Calculated properties

Q: What does PET-OMat-S (machine-learned potential) give for La2CoGa (space group #160)?
A: The unit cell volume (hexagonal axes, Z = 3) is 311.1 Å³ and the volume per atom is 25.93 Å³.

Task: estimate the PET-OMat-S (machine-learned potential) result for HfZr2Al (space group #225).
Answer: unit cell volume 335.5 Å³ and number of atoms in the cell 16

Q: What does r2SCAN meta-GGA give for CoZr32Te31 (space group #8)?
A: The unit cell volume is 3156 Å³ and the number of atoms in the cell is 128.

Task: estimate the r2SCAN meta-GGA result for Na2Cu4Te3 (space group P-3m1).
Answer: unit cell volume 200.6 Å³ and number of formula units Z 1

Task: estimate the HSE06+D3 result for Pb3P4O13 (space group #2).
Answer: unit cell volume 545.2 Å³, number of formula units Z 2 and volume per atom 13.63 Å³

Q: What does r2SCAN meta-GGA give for tin carbide (SnC) (space group #160)?
A: The unit cell volume (hexagonal axes) is 868.7 Å³ and the number of formula units Z is 27.

Q: What does HISS give for Pb3HgS2Se2 (space group #160)?
A: The unit cell volume (hexagonal axes) is 641.1 Å³, the number of formula units Z is 3 and the volume per atom is 26.71 Å³.

Task: estimate the PBE+D3 result for Al4As3PO16 (space group #82).
Answer: unit cell volume (Z = 2) 742.1 Å³

Task: estimate the optB88-vdW result for potassium cyanamide (K2CN2) (space group #12).
Answer: unit cell volume (10 atoms) 178.6 Å³

Task: estimate the r2SCAN meta-GGA result for Ti3VO8 (space group Immm).
Answer: unit cell volume (Z = 2) 247.0 Å³

Task: estimate the r2SCAN meta-GGA result for MgTi3O4N2 (space group P1).
Answer: unit cell volume 103.5 Å³ and number of atoms in the cell 10

Q: What does vdW-DF3-opt2 give for rock-salt calcium selenide (space group #225)?
A: The unit cell volume (Z = 4) is 203.1 Å³.

Task: estimate the MACE-MPA-0 (machine-learned potential) result for K5Sr2As3 (space group #139).
Answer: unit cell volume 717.0 Å³ and number of atoms in the cell 20

Task: estimate the PET-OMat-S (machine-learned potential) result for BaSr2CaS4 (space group Cmmm).
Answer: unit cell volume 448.9 Å³ and number of formula units Z 2

Task: estimate the r2SCAN meta-GGA result for ordered YMg0.5Zn1.5Pt2 (space group #115).
Answer: unit cell volume (10 atoms) 183.5 Å³

Q: What does AM05 give for FeGa6Ge2 (space group #189)?
A: The unit cell volume is 147.2 Å³ and the number of formula units Z is 1.